Calculated properties

r2SCAN gives intermetallic TiPd8Sn2 in C2/m a volume-normalized absorption cross section of a small nanosphere in water (400–700 nm) of 14 μm²/μm³ and a volume-normalized absorption cross section of a small nanosphere in water (700–1350 nm) of 4.1 μm²/μm³. r2SCAN+rVV10 with HSE06 band edges predicts that interstitial Cl in TaI2Cl3 in P-1 (in equilibrium with the phases into which the crystal would decompose) has a defect formation energy at the valence band maximum (q = +1) of 1.11 eV, a defect formation energy at the valence band maximum (q = 0) of 2.54 eV and a defect formation energy at the valence band maximum (q = -1) of 4.17 eV. r2SCAN predicts that intermetallic Ru2HfIn in P4/mmm has a volume-normalized absorption cross section of a small nanosphere in water (400–700 nm) of 9.5 μm²/μm³ and a volume-normalized absorption cross section of a small nanosphere in water (700–1350 nm) of 7.3 μm²/μm³. r2SCAN gives intermetallic LaCo6Zn6 in Immm a La 5d contribution to N(EF) in states per eV per La atom of 0.61, a La 4f contribution to N(EF) in states per eV per La atom of 0.059, a Co 3d contribution to N(EF) in states per eV per Co atom of 0.35 and a Zn 3d contribution to N(EF) in states per eV per Zn atom of 0.009. r2SCAN gives intermetallic La2YMg in Imm2 a cohesive energy per atom of 3.45 eV atom⁻¹ and a D_calc of 4.86 g/cm^3. r2SCAN gives intermetallic Ca2Pd2In3 in C2/m an unscreened Drude plasma energy of 4.12 eV, a lowest unscreened intraband plasma energy over electric-field directions of 3.49 eV, a ħω of the lowest plasmon of 11.00 eV, a −Re(ε)/Im(ε) at a wavelength of 633 nm of 0.46, a solar absorptance αs (opaque) of 36 % and a daylight transmittance of a 10 nm film of 32 %. SevenNet-l3i5 (machine-learned potential) predicts that Nb4V2Mo3 in P-3m1 (-2% biaxial strain in the (0001) plane) has a mean atomic volume of 16 Å³ per atom. r2SCAN+U gives double perovskite La2NiRuO6 (remark: without LO-TO splitting) an ω_max(Γ) of 668 cm-1. PBEsol gives chalcopyrite AgInSe2 in I-42d (+1.5% biaxial strain in the (110) plane, other dimensions held) a lowest zone-center optical phonon frequency (negative if imaginary) of 31.54 cm-1. r2SCAN gives C14 W2Co3Si a W 5d contribution to N(EF) in states per eV per W atom of 1.01, a Co 3d contribution to N(EF) in states per eV per Co atom of 0.92 and a Si 3p contribution to N(EF) in states per eV per Si atom of 0.11. r2SCAN predicts that K3NpO4(OH)2 in Pccn has a 2p orbital population per O atom (occupied states) of 4.7, an occupied O 2p band center relative to the valence band maximum of -1.92 eV, a 1s orbital population per H atom (occupied states) of 0.3 and an occupied H 1s band center relative to the valence band maximum of -4.93 eV. LDA predicts that ordered PbS0.2Te0.8 in Imm2 (remark: doubtful) has an average electron effective mass of 0.89 m₀. PET-OMAD-S (machine-learned potential) gives Y6WSe12 in R-3 (remark: without LO-TO splitting) an ω_max(Γ) of 239 cm-1. r2SCAN predicts that intermetallic La4MgIr in F-43m has a mean atomic volume of 31 Å³ per atom. r2SCAN predicts that Sc2ReSi2 (scandium rhenium silicide) in P4/mbm has a g(EF) of 0.39 per eV per atom. r2SCAN+rVV10 predicts that C13H10BrN5O8 in P1 has an energy separation between the two highest valence bands of 0.22 eV.